First-principles data

r²SCAN run on orthorhombic ordered Hg0.25Zn0.75O(210) surface [Pmn2_1, No. 31] finished: specific surface energy = 0.86 J m-2